When InAl3N2As2 (P3m1) is calculated with DFT (PBEsol), the c33 is 197.6 GPa, the c44 is 32.16 GPa, the Poisson's ratio (Hill) is 0.345, the Vickers hardness (empirical model) is 5.067 GPa, the isotropic aggregate VP is 5.625 km s⁻¹ and the transverse elastic wave velocity in the polycrystal is 2.738 km s⁻¹.